With r2SCAN+U, we obtain for orthorhombic MnCs3O4 in Imm2, orthorhombic a cell volume V (16 atoms) of 375.0 Å³ and a volume per atom of 23.44 Å³. Calculations on Sc3In2GaN6 in C2/m with PBE yield a unit cell volume (Z = 2) of 282.8 Å³. With PBE+D3, we obtain for orthorhombic ZnMg4O5 in Immm, orthorhombic a volume of the unit cell of 189.1 Å³ and a number of formula units Z of 2. Calculations on tetragonal Al19Mn18Si17 in P4mm, tetragonal with r2SCAN yield a unit cell volume (54 atoms) of 646.4 Å³. Calculations on hexagonal LiB in P63/mmc, hexagonal with PET-OMat-S (machine-learned potential) yield a cell volume (4 atoms) of 43.47 Å³. Calculations on tetragonal InCu2Sc3 in P4/mmm, tetragonal with PBEsol yield a unit-cell volume of 109.1 Å³ and a number of atoms in the cell of 6. With r2SCAN, we obtain for orthorhombic Ni2AuSr2 in Immm, orthorhombic a volume of the conventional unit cell of 217.0 Å³ and a number of formula units Z of 2. Calculations on orthorhombic ZnPt in Pmmn, orthorhombic with LDA yield a unit cell volume (Z = 2) of 55.14 Å³. Calculations on tetragonal BiIn2Ag9 in P4/mmm, tetragonal with r2SCAN yield a cell volume of 228.6 Å³, a number of atoms in the cell of 12 and a volume per atom of 19.05 Å³. Calculations on trigonal Ru2BiO6 in P-31m, trigonal with r2SCAN yield a unit-cell volume (Z = 1) of 115.2 Å³. With PBEsol, we obtain for tetragonal SnZnCs2Te4 in I-42m, tetragonal a cell volume V of 586.9 Å³ and a number of formula units Z of 2. Calculations on orthorhombic ordered Zn0.5Cd0.5Cl2 in P2221, orthorhombic with r2SCAN (remark: doubtful: two programs disagree under PBEsol) yield a unit cell volume of 336.3 Å³ and a number of atoms in the cell of 12. Calculations on Ga4Sb4P5As3 in Pmm2 with r2SCAN yield a volume of the conventional unit cell (16 atoms) of 357.6 Å³. With HSE06, we obtain for rhombohedral ZnTa2C in R-3m, rhombohedral a conventional cell volume (hexagonal axes) of 171.3 Å³, a number of formula units Z of 3 and a volume per atom of 14.28 Å³. With r2SCAN, we obtain for orthorhombic Cu2SrTe2 in Pnma, orthorhombic a volume of the conventional unit cell of 492.6 Å³ and a number of formula units Z of 4. With PBEsol, we obtain for orthorhombic NbZr2TiSi4 in Pmm2, orthorhombic a conventional cell volume (8 atoms) of 131.7 Å³ and a volume per atom of 16.46 Å³. With r2SCAN, we obtain for rhombohedral Pt2ThAc in R-3m, rhombohedral a cell volume (hexagonal axes, 12 atoms) of 334.4 Å³. Calculations on tetragonal Al4Ni3Ru in P4/mmm, tetragonal with MACE-MPA-0 (machine-learned potential) yield a conventional cell volume (8 atoms) of 99.42 Å³. With PET-OMat-S (machine-learned potential), we obtain for orthorhombic Si3C in Imm2, orthorhombic a conventional cell volume of 240.0 Å³ and a number of formula units Z of 4. Calculations on cubic Ra2CmOsO6 in Fm-3m, cubic with r2SCAN yield a conventional cell volume (40 atoms) of 628.0 Å³. Calculations on monoclinic Sn3ZrSe8 in P2/m, monoclinic with HSE06+D3 yield a conventional cell volume of 319.6 Å³ and a number of atoms in the cell of 12. With vdW-DF3-opt1, we obtain for BaHfP2 in C2/m a unit cell volume (8 atoms) of 190.9 Å³. Calculations on hexagonal Ag2Te in P63/mmc, hexagonal with r2SCAN yield a conventional cell volume of 138.2 Å³ and a number of formula units Z of 2. With r2SCAN, we obtain for orthorhombic Au3Ag2Ba2 in Cmcm, orthorhombic a unit cell volume of 745.4 Å³ and a number of formula units Z of 4. Calculations on rhombohedral FeCrBaP2O8 in R3, rhombohedral with PBEsol yield a cell volume V (hexagonal axes, 39 atoms) of 464.3 Å³. Calculations on triclinic Ga2BSbP2 in P1, triclinic with LDA yield a volume of the conventional unit cell of 221.0 Å³ and a number of atoms in the cell of 12. Calculations on triclinic La2Ba2Si4O13 in P-1, triclinic with r2SCAN yield a volume of the unit cell (42 atoms) of 592.2 Å³. Calculations on PdIr2Si2 in P-3m1 with PET-MAD-S 1.6 (machine-learned potential) yield a cell volume (Z = 1) of 71.98 Å³ and a volume per atom of 14.40 Å³. With PBE, we obtain for hexagonal Ni3Hf2Ge in P63/mmc, hexagonal a unit cell volume of 172.0 Å³ and a number of atoms in the cell of 12. Calculations on tetragonal Cu2Ni9Cr in P4/mmm, tetragonal with r2SCAN yield a unit-cell volume of 129.1 Å³ and a number of formula units Z of 1. With rev-vdW-DF2, we obtain for monoclinic VTiHfS4Te2 in Cm, monoclinic a volume of the conventional unit cell (Z = 2) of 401.5 Å³. With PBEsol, we obtain for cubic ordered RbCl0.25Br0.75 in Pm-3m, cubic a volume of the conventional unit cell of 311.3 Å³ and a number of atoms in the cell of 8.